Computed values

MoW2S9 (space group Cmmm) | PET-OMAD-S (machine-learned potential) | unit cell volume: 647.6 Å³ | number of atoms in the cell: 24 | volume per atom: 26.99 Å³